| crystal | space group | method | energy relative to the Amm2 order [meV/atom] |
|---|---|---|---|
| Cd2HgZnSe4 | Pm | Stillinger-Weber (force field) | -0.919 |